compound; symmetry; system; functional; result
Ga2TeS; P63mc; at 1 GPa; HSE06+D3; calculated smallest direct gap 1.404 eV
B2 AlIr; Pm-3m; at 600 K; DFT-r2SCAN; "frequency at which the normalised accumulated lattice thermal conductivity reaches 50% 115 cm^-1; frequency at which the normalised accumulated lattice thermal conductivity reaches 90% 155 cm^-1"